Calculated properties

Calculations on C10H14O4Pd in P21/c with r2SCAN+rVV10 yield a computed bandgap of 2.5 eV.
With HSE06+BSE, we obtain for Cs2UO4 in I4/mmm (+2.25% biaxial strain in the (001) plane) (remark: doubtful) an exciton binding energy (lowest direct state) of 1.430 eV.